Simulation summary

Crystal & Space group & Method & Calculated band gap [eV] \\
\hline
HfTa2Al2 & #127 & r²SCAN & 0.00 \\